First-principles data

Within r2SCAN+U, PdNiBeO$_{4}$ (Imma) is found to have a formation energy of -1.39 eV per atom.